{"formula": "Ca₃Mg₆SbP₂As₃", "sg": "P31m", "xc": "PET-OMAD-S+D3(BJ) (machine-learned potential)", "conventional cell volume (Z = 1) [Å³]": 330.7}
{"formula": "Ba2CdReO6", "sg": "Fm-3m", "xc": "r2SCAN", "cell volume (40 atoms) [Å³]": 580.0}
{"formula": "ZrTi₃O₈", "sg": "P-4m2", "xc": "rigid-ion Morse (force field)", "unit cell volume [Å³]": 146.6, "number of formula units Z": 1, "volume per atom [Å³]": 12.21}
{"formula": "barium arsenide", "sg": "P-3m1", "xc": "PBEsol", "cell volume V [Å³]": 182.7, "number of atoms in the cell": 5}
{"formula": "Cd₂HgTe₃", "sg": "C222", "xc": "Stillinger-Weber (force field)", "unit cell volume (24 atoms) [Å³]": 813.3}
{"formula": "Pt4NiHg", "sg": "P4/mmm", "xc": "r2SCAN", "unit cell volume (6 atoms) [Å³]": 91.77}
{"formula": "BNH₃F₃", "sg": "R3m", "xc": "r²SCAN+rVV10", "unit cell volume (hexagonal axes, Z = 3) [Å³]": 204.0}
{"formula": "LiScPu₂O₈", "sg": "Cmmm", "xc": "r2SCAN", "unit cell volume [Å³]": 302.9, "number of formula units Z": 2, "volume per atom [Å³]": 12.62}
{"formula": "Sb", "sg": "I4/mmm", "xc": "r2SCAN", "unit cell volume [Å³]": 55.86, "number of atoms in the cell": 2, "volume per atom [Å³]": 27.93}
{"formula": "CaNbOCl₅", "sg": "P1", "xc": "r²SCAN+rVV10", "unit-cell volume [Å³]": 191.6, "number of formula units Z": 1}
{"formula": "MgZnGe", "sg": "F-43m", "xc": "r²SCAN+rVV10", "volume of the unit cell [Å³]": 219.4, "number of atoms in the cell": 12}
{"formula": "Hf₃Co₂", "sg": "C2/m", "xc": "r2SCAN", "unit cell volume (Z = 4) [Å³]": 344.6, "volume per atom [Å³]": 17.23}
{"formula": "SnPbSi2", "sg": "R3m", "xc": "HSE06", "volume of the unit cell (hexagonal axes) [Å³]": 676.6, "number of atoms in the cell": 24}
{"formula": "Sr₄Ta₂O₉", "sg": "Pbcn", "xc": "r2SCAN", "volume of the unit cell (60 atoms) [Å³]": 919.2}
{"formula": "Al₂WO₆", "sg": "P-31m", "xc": "r2SCAN", "unit cell volume (9 atoms) [Å³]": 83.70, "volume per atom [Å³]": 9.300}
{"formula": "TeSeO₄", "sg": "C222₁", "xc": "MACE-MPA-0 (machine-learned potential)", "unit cell volume [Å³]": 380.6, "number of formula units Z": 4}